Computed values

monoclinic MgZr5N6 (No. 12) by DFT (r2SCAN) -> mean atoms-in-molecules (AIM) basin volume for Mg 4.7 Å3, mean atoms-in-molecules (AIM) basin volume for Zr 11.3 Å3, mean atoms-in-molecules (AIM) basin volume for N 13.4 Å3
rhombohedral ordered Ba0.25Ca0.75Al2 (No. 160) by DFT (r2SCAN) -> mean atoms-in-molecules (AIM) basin volume for Ba 25.7 Å3, mean atoms-in-molecules (AIM) basin volume for Ca 14.9 Å3, mean atoms-in-molecules (AIM) basin volume for Al 24.7 Å3
tetragonal TaPt14Cu (No. 123) by DFT (r2SCAN) -> mean atoms-in-molecules (AIM) basin volume for Ta 11.2 Å3, mean atoms-in-molecules (AIM) basin volume for Pt 15.8 Å3, mean atoms-in-molecules (AIM) basin volume for Cu 10.0 Å3
orthorhombic V9Cu (No. 65) by DFT (r2SCAN) -> mean atoms-in-molecules (AIM) basin volume for V 13.0 Å3, mean atoms-in-molecules (AIM) basin volume for Cu 14.0 Å3
orthorhombic Mn2TiS4 (No. 74) by DFT (r2SCAN) -> mean atoms-in-molecules (AIM) basin volume for Mn 12.4 Å3, mean atoms-in-molecules (AIM) basin volume for Ti 9.1 Å3, mean atoms-in-molecules (AIM) basin volume for S 25.5 Å3
tetragonal BaSrBiF2 (No. 107) by r²SCAN+rVV10 -> mean atoms-in-molecules (AIM) basin volume for Ba 26.1 Å3, mean atoms-in-molecules (AIM) basin volume for Sr 18.7 Å3, mean atoms-in-molecules (AIM) basin volume for Bi 52.6 Å3, mean atoms-in-molecules (AIM) basin volume for F 14.9 Å3
orthorhombic Ba2Al3 (No. 71) by DFT (r2SCAN) -> mean atoms-in-molecules (AIM) basin volume for Ba 30.7 Å3, mean atoms-in-molecules (AIM) basin volume for Al 29.6 Å3
monoclinic Ba2CuZnFe2F14 (No. 15) by r²SCAN+U -> mean atoms-in-molecules (AIM) basin volume for Ba 22.9 Å3, mean atoms-in-molecules (AIM) basin volume for Cu 9.0 Å3, mean atoms-in-molecules (AIM) basin volume for Zn 9.2 Å3, mean atoms-in-molecules (AIM) basin volume for Fe 7.2 Å3, mean atoms-in-molecules (AIM) basin volume for F 13.2 Å3
Na4PaPu3S8 (R-3m) by DFT (r2SCAN) -> mean atoms-in-molecules (AIM) basin volume for Na 9.6 Å3, mean atoms-in-molecules (AIM) basin volume for Pa 20.5 Å3, mean atoms-in-molecules (AIM) basin volume for Pu 21.1 Å3, mean atoms-in-molecules (AIM) basin volume for S 32.7 Å3
monoclinic Cs3RbTh2Te6 (No. 12) by r²SCAN+rVV10 -> mean atoms-in-molecules (AIM) basin volume for Cs 42.1 Å3, mean atoms-in-molecules (AIM) basin volume for Rb 29.2 Å3, mean atoms-in-molecules (AIM) basin volume for Th 24.9 Å3, mean atoms-in-molecules (AIM) basin volume for Te 53.8 Å3
La2RuPt3Ge4 (P-4m2) by DFT (r2SCAN) -> mean atoms-in-molecules (AIM) basin volume for La 20.7 Å3, mean atoms-in-molecules (AIM) basin volume for Ru 19.3 Å3, mean atoms-in-molecules (AIM) basin volume for Pt 22.8 Å3, mean atoms-in-molecules (AIM) basin volume for Ge 15.5 Å3
LiTl3Ce2Se6 (C2/m) by r²SCAN+rVV10 -> mean atoms-in-molecules (AIM) basin volume for Li 4.4 Å3, mean atoms-in-molecules (AIM) basin volume for Tl 30.4 Å3, mean atoms-in-molecules (AIM) basin volume for Ce 19.6 Å3, mean atoms-in-molecules (AIM) basin volume for Se 34.6 Å3